Computed values

Y2O2Te in I4/mmm, at 2.5 GPa
functional: r2SCAN meta-GGA
remark: doubtful
lattice contribution to the c-axis thermal conductivity at room temperature: 3.197 W/mK

InGaAl4N6 in No. 156
functional: r2SCAN meta-GGA
remark: doubtful
lattice contribution to the c-axis thermal conductivity at room temperature: 38.43 W/mK